DFT results

Formula & Space group & Method & Ratio of the lowest phonon gap's upper edge to its lower (1 if there is no gap) by a learned potential & Zero-point energy by a learned potential [meV per atom] & Vibrational entropy at 298 K by a learned potential [J/(mol K)] \\
\hline
Sr₂AlS₃ & No. 4 & PET-MAD, harmonic, on a structure that the potential relaxed and DFT didn't & 1.04 & 36.1 & 187.8 \\
Gd₂TaO₅ & No. 12 & PET-OMat, harmonic, on a structure that the potential relaxed and DFT didn't & 1.02 & 55.9 & 183.2 \\